First-principles data

AgPb₃SiSe₄Br₃ in P6₃, (10-10) surface plane by r²SCAN => surface ionization energy 6.1 eV
ordered Mg₀.₂₅Zn₀.₇₅S in P-43m, (110) surface plane, top layer MgZnS₂, then Zn₂S₂, from the bulk band edges by HSE06 => surface ionization energy 6.7 eV
Sc₃GeN in P4/mbm, (101) surface plane, 3.5 Å slab by GGA-PBEsol => surface ionization energy 2.8 eV
GaSiO3 in P-31m, (10-11) surface by r²SCAN => surface ionization energy 7.2 eV
ZrTeS₄, 2D form by r²SCAN => ionization potential 6.2 eV
InAsSe3 in Cmc21, (150) surface, ending in Se over AsSe, from the bulk band edges by r²SCAN+rVV10 => surface ionization energy 5.5 eV
GaP₂O₆F in C2/c, (10-1) surface plane, top layer PO, then GaO₄F, from the bulk band edges by r²SCAN => surface ionization energy 10.4 eV
lutetium niobium chloride LuNb₆Cl₁₈ in R-3, (10-11) surface plane, top layer Cl, then 2 Cl, from the bulk band edges by r²SCAN+rVV10 => surface ionization energy 5.6 eV
WSTe, 2D form by optB86b-vdW => ionization potential 5.2 eV
BaSn(AsO₄)₂ in C2/m, (001) surface plane, top layer half a layer of Ba, then O, from the bulk band edges by r²SCAN => surface ionization energy 4.8 eV
potassium cadmium oxide K₆CdO₄ in P6₃mc, (10-10) surface plane, top layer K, then 2 K, from the bulk band edges by r²SCAN => surface ionization energy 2.1 eV
Ba2SrSb2 in P21/c, (100) surface, ending in Ba over Sb, from the bulk band edges by HSE06 => surface ionization energy 3.7 eV
CsLiSeO₄ in F-43m, (110) surface plane, 5.8 Å slab by r²SCAN => surface ionization energy 5.9 eV
ZnInGaTeSe3 in P1, (001) surface, ending in half a plane of Ga over 2 Se, from the bulk band edges by HSE06 => surface ionization energy 6.5 eV
Ba2BS6 in P21/c, (001) surface, ending in Ba over S and S, from the bulk band edges by HSE06 => surface ionization energy 5.4 eV